Simulation summary

[r2SCAN] indium oxide In₃O₅ (space group #2): unit cell volume = 878.1 Å³, number of formula units Z = 8
[r2SCAN] antifluorite Li₂Se (space group #225): unit cell volume (Z = 4) = 213.3 Å³
[PET-OMat-S+D3(BJ) (machine-learned potential)] gold indium chloride AuInCl₄ (space group #12): cell volume (12 atoms) = 315.1 Å³
[MACE-MPA-0 (machine-learned potential)] Ga₃AlSb₂As₂ (space group #38): volume of the unit cell = 426.1 Å³, number of atoms in the cell = 16
[SevenNet-0 (machine-learned potential)] Mn6Cd2CN (space group P4/mmm): unit-cell volume (Z = 1) = 129.4 Å³
[r2SCAN] intermetallic ScNb₃Re₂ (space group #44): cell volume V = 216.5 Å³, number of atoms in the cell = 12
[PET-OMat-S (machine-learned potential)] Ruddlesden-Popper Sr₂ZrO₄ (space group #139): volume of the unit cell (Z = 2) = 221.0 Å³
[r2SCAN] rhenium nitride ReN₂ (space group #127): unit cell volume = 50.22 Å³, number of formula units Z = 2
[HSE06] NaLi₂WO₃F₃ (space group #146): unit cell volume (hexagonal axes, Z = 3) = 343.3 Å³
[r2SCAN+D3(BJ)] SbS2 (space group C2/m): unit cell volume = 300.2 Å³, number of formula units Z = 4, volume per atom = 25.01 Å³
[r2SCAN] lithium strontium iron nitride LiSr₂FeN₂ (space group #136): volume of the unit cell = 218.3 Å³, number of atoms in the cell = 12
[r2SCAN] hafnium tin oxide HfSnO₄ (space group #30): conventional cell volume (Z = 2) = 144.8 Å³
[PBE] In₃GaP₃As (space group #8): volume of the conventional unit cell (16 atoms) = 411.1 Å³
[HSE06] TiNbMoGa (space group Cmm2): volume of the conventional unit cell (8 atoms) = 128.4 Å³
[r2SCAN] titanium ruthenium rhodium germanide TiRuRhGe (space group #216): cell volume (Z = 4) = 225.0 Å³, volume per atom = 14.06 Å³
[r2SCAN] C11b Ti₂Pd: unit-cell volume (Z = 2) = 95.58 Å³
[PBE0] CsCl-type YAu: unit-cell volume = 46.38 Å³, number of formula units Z = 1
[r2SCAN] calcite-type AlBO₃: unit-cell volume (hexagonal axes) = 237.3 Å³, number of atoms in the cell = 30
[r2SCAN] cesium iron iodide CsFeI₄ (space group #82): volume of the conventional unit cell = 547.1 Å³, number of formula units Z = 2, volume per atom = 45.59 Å³
[vdW-DF3-opt2] Ir2ZnAl (space group P4/mmm): unit cell volume = 54.20 Å³, number of formula units Z = 1
[PBE] barium magnesium phosphide BaMg₂P₂ (space group #164): cell volume V (5 atoms) = 127.0 Å³
[r2SCAN+U] rubidium chromium fluoride Rb₂CrF₄ (space group #14): conventional cell volume = 264.2 Å³, number of atoms in the cell = 14
[PET-MAD-S 1.6 (machine-learned potential)] CaSnSe2 (space group P4/mmm): unit-cell volume (Z = 1) = 107.4 Å³
[r2SCAN+D3(BJ)] SbSeCl (space group #11) (remark: doubtful: it relaxed to a cell whose proportions differ from the given one's by over 8%): unit cell volume (6 atoms) = 170.4 Å³